Calculated properties

Ca₂ScMoO₆ (P2₁/c) | r2SCAN+U | mean spins with what they induce (Mo) 1 μB
C₂₆H₂₄Cl₂CoN₄O₈ (P-1) | r2SCAN+rVV10 | mean spins with what they induce (Co) 3 μB
TlCu₂SnCl₈ (P-1) | r2SCAN+U+rVV10 | mean spins with what they induce (Cu) 0.50 μB
C₄H₁₄MnN₈O₆ (P-1) | r2SCAN+rVV10 | mean spins with what they induce (Mn) 5 μB
C₁₂H₁₆CoN₂O₈ (Imm2) | r2SCAN+rVV10 | mean spins with what they induce (Co) 3 μB
MnGe₁₃Si₁₇P (Pm) | DFT (r2SCAN) | mean spins with what they induce (Mn) 3.71 μB
AgMg(SO₄)₂ (P2₁/c) | DFT (r2SCAN) | mean spins with what they induce (Ag) 1 μB
Ti₂NbAuN (P4/mmm) | DFT (r2SCAN) | mean spins with what they induce (Ti) 0.91 μB
ScCoNi2Ga4 (R-3m) | DFT (r2SCAN) | mean spins with what they induce (Co) 1.35 μB
NbV₂Al (Fm-3m) | DFT (r2SCAN) (remark: may be wrong, to judge by measurements) | mean spins with what they induce (V) 2.08 μB
Ba₂ScMoO₆ (I4/mmm) | r2SCAN+U | mean spins with what they induce (Mo) 1 μB
TlCuPO₄ (C2/c) | r2SCAN+U | mean spins with what they induce (Cu) 1 μB
Pb2MnV2O8(OH) (P21/m) | r2SCAN+U | mean spins with what they induce (Mn) 4 μB
Co₂TeO₃ (C2/c) | DFT (r2SCAN) | mean spins with what they induce (Co) 2.87 μB
NaMnInBr₄ (P2₁/m) | r2SCAN+U+rVV10 | mean spins with what they induce (Mn) 5 μB
ScMgRu₄Ga₂ (P4/mmm) | DFT (r2SCAN) | mean spins with what they induce (Ru) 0.48 μB
MgRh₂Bi (Fm-3m) | DFT (r2SCAN) | mean spins with what they induce (Rh) 0.43 μB
TlVAsI₆ (P312) | r2SCAN+U+rVV10 | mean spins with what they induce (V) 3 μB
Sr₂NiRhO₆ (Fm-3m) | r2SCAN+U | mean spins with what they induce (Ni) 2 μB | mean spins with what they induce (Rh) 3 μB
Na₂CdCoO₄ (I-4) | r2SCAN+U | mean spins with what they induce (Co) 3 μB
SrNb(BO₃)₂ (P-1) | DFT (r2SCAN) | mean spins with what they induce (Nb) 1 μB
Ti2VRh (P4/mmm) | DFT (r2SCAN) | mean spins with what they induce (V) 1.2 μB
SrFeBP2O8(OH)2 (C2/c) | r2SCAN+U | mean spins with what they induce (Fe) 5 μB
BaCrSi4O10 (P4/ncc) | r2SCAN+U | mean spins with what they induce (Cr) 4 μB
tetragonal La₂CoO₄ (I4/mmm) | DFT (r2SCAN) | mean spins with what they induce (Co) 2.81 μB
Na₄CuTeO₆ (C2/c) | r2SCAN+U | mean spins with what they induce (Cu) 1 μB
CuS₂O₅ (C2/c) | r2SCAN+rVV10 | mean spins with what they induce (Cu) 1 μB
Ba₂AlRuO₆ (R-3m) | DFT (r2SCAN) | mean spins with what they induce (Ru) 2.82 μB
BaCo₂(AsO₄)₂ (P-1) | r2SCAN+U | mean spins with what they induce (Co) 3 μB
Bi2ZnRhO6 (R3) | DFT (r2SCAN) | mean spins with what they induce (Rh) 0.96 μB
monoclinic FeAsO4 (P21/c) | r2SCAN+U | mean spins with what they induce (Fe) 5 μB
MgRu₂O₆ (P-31m) | DFT (r2SCAN) | mean spins with what they induce (Ru) 2.69 μB